Simulation summary

compound  symmetry  method  remark  result
Mg3SeTe2  Cc, monoclinic  r²SCAN+rVV10 and r²SCAN  signs depend on the cell's orientation  piezoelectric stress coefficient (e11) 0.14 C/m²; piezoelectric stress coefficient (e12) -0.15 C/m²; piezoelectric stress coefficient (e13) -0.01 C/m²; piezoelectric stress coefficient (e15) 0.10 C/m²; piezoelectric stress coefficient (e24) 0.11 C/m²; piezoelectric stress coefficient (e26) -0.15 C/m²
FeNbO6Rh  P42nm, tetragonal  PBEsol+U  signs depend on the cell's orientation  piezoelectric stress coefficient (e15) 1.03 C/m²; piezoelectric stress coefficient (e31) 0.91 C/m²; piezoelectric stress coefficient (e33) 0.55 C/m²
Mg2MnN3  Cmc21, orthorhombic  r²SCAN and HSE06  signs depend on the cell's orientation  piezoelectric stress coefficient (e15) 0.21 C/m²; piezoelectric stress coefficient (e24) 0.11 C/m²; piezoelectric stress coefficient (e31) 0.74 C/m²; piezoelectric stress coefficient (e32) 0.85 C/m²; piezoelectric stress coefficient (e33) -2.67 C/m²
HgRb6Se4  P63mc, hexagonal  r²SCAN+rVV10 and r²SCAN  signs depend on the cell's orientation  piezoelectric stress coefficient (e15) 0.03 C/m²; piezoelectric stress coefficient (e31) 0.15 C/m²; piezoelectric stress coefficient (e33) -0.41 C/m²
Rb2ThF6  P-62m  DFT-r2SCAN  signs depend on the cell's orientation  piezoelectric stress coefficient (e11) 0.20 C/m²
As4BeGe2Zn  I-4, tetragonal  DFT-r2SCAN  signs depend on the cell's orientation  piezoelectric stress coefficient (e14) -0.13 C/m²; piezoelectric stress coefficient (e15) 0.02 C/m²; piezoelectric stress coefficient (e31) 0.03 C/m²; piezoelectric stress coefficient (e36) -0.15 C/m²
Ag2S4W  P-42m, tetragonal  r²SCAN+rVV10 and r²SCAN  signs depend on the cell's orientation  piezoelectric stress coefficient (e14) 0.03 C/m²; piezoelectric stress coefficient (e36) 0.03 C/m²
Cu2MgS4Ti  I-42m, tetragonal  DFT-r2SCAN  signs depend on the cell's orientation  piezoelectric stress coefficient (e14) -0.07 C/m²; piezoelectric stress coefficient (e36) -0.25 C/m²
LaMn2O12Sr3W2  P1, triclinic  r²SCAN+U and HSE06  signs depend on the cell's orientation  piezoelectric stress coefficient (e21) -0.21 C/m²; piezoelectric stress coefficient (e22) -0.18 C/m²; piezoelectric stress coefficient (e23) -0.17 C/m²; piezoelectric stress coefficient (e24) 0.14 C/m²; piezoelectric stress coefficient (e25) 0.02 C/m²; piezoelectric stress coefficient (e26) 0.05 C/m²
CO5Sb2  Cm, monoclinic  r²SCAN+rVV10 and r²SCAN  signs depend on the cell's orientation  piezoelectric stress coefficient (e11) -0.36 C/m²; piezoelectric stress coefficient (e12) -0.20 C/m²; piezoelectric stress coefficient (e13) -0.01 C/m²; piezoelectric stress coefficient (e15) 0.67 C/m²; piezoelectric stress coefficient (e24) 0.82 C/m²; piezoelectric stress coefficient (e26) 0.74 C/m²
Ca3Si4Sr5  Pm, monoclinic  DFT-r2SCAN  signs depend on the cell's orientation  piezoelectric stress coefficient (e11) -0.05 C/m²; piezoelectric stress coefficient (e12) 0.12 C/m²; piezoelectric stress coefficient (e13) 0.12 C/m²; piezoelectric stress coefficient (e15) 0.02 C/m²; piezoelectric stress coefficient (e24) -0.13 C/m²; piezoelectric stress coefficient (e26) 0.08 C/m²
Ag2BaS3SeSn  P1, triclinic  r²SCAN+rVV10 and r²SCAN  signs depend on the cell's orientation  piezoelectric stress coefficient (e31) 0.09 C/m²; piezoelectric stress coefficient (e32) -0.04 C/m²; piezoelectric stress coefficient (e33) -0.04 C/m²; piezoelectric stress coefficient (e34) -0.03 C/m²; piezoelectric stress coefficient (e35) -0.09 C/m²; piezoelectric stress coefficient (e36) 0.08 C/m²
ZnCr2TiO6  R3  r²SCAN+U and HSE06  signs depend on the cell's orientation  piezoelectric stress coefficient (e11) -0.26 C/m²; piezoelectric stress coefficient (e14) 0.14 C/m²; piezoelectric stress coefficient (e15) -0.87 C/m²; piezoelectric stress coefficient (e22) -0.43 C/m²; piezoelectric stress coefficient (e31) -0.93 C/m²; piezoelectric stress coefficient (e33) -0.20 C/m²
B21H18K  C2, monoclinic  DFT-r2SCAN  signs depend on the cell's orientation  piezoelectric stress coefficient (e14) -0.01 C/m²; piezoelectric stress coefficient (e16) -0.04 C/m²; piezoelectric stress coefficient (e21) -0.04 C/m²; piezoelectric stress coefficient (e22) -0.04 C/m²; piezoelectric stress coefficient (e23) -0.01 C/m²; piezoelectric stress coefficient (e25) 0.03 C/m²
Ca2GaO5Rh  Cmc21, orthorhombic  DFT-r2SCAN  signs depend on the cell's orientation  piezoelectric stress coefficient (e15) 0.58 C/m²; piezoelectric stress coefficient (e24) 0.14 C/m²; piezoelectric stress coefficient (e31) 0.50 C/m²; piezoelectric stress coefficient (e32) 0.00 C/m²; piezoelectric stress coefficient (e33) 1.71 C/m²